{"compound": "orthorhombic SrHfO3", "space_group": "No. 62", "method": "HSE06", "mean atomic volume [Å^3/atom]": 13.7}
{"compound": "BaIrGe3", "space_group": "No. 107", "method": "r2SCAN", "mean atomic volume [Å^3/atom]": 21.3}
{"compound": "GdCoC", "space_group": "No. 131", "method": "r2SCAN", "mean atomic volume [Å^3/atom]": 15.7}
{"compound": "CoAuIn3", "space_group": "No. 156", "system": "at 3 GPa", "method": "MACE-MPA-0 (machine-learned potential)", "mean atomic volume [Å^3/atom]": 19.5}